Simulation summary

At the BEEF-vdW, on RPBE's structures level, the (001) facet of intermetallic Nb₃Pd₂Pt₆Au (C2/m, #12) (slab: large) shows an E_ads(H) from BEEF-vdW of -0.04 eV, a BEEF-vdW adsorption energy of OH of 0.85 eV and a BEEF-vdW adsorption energy of H relative to that of OH of -0.88 eV.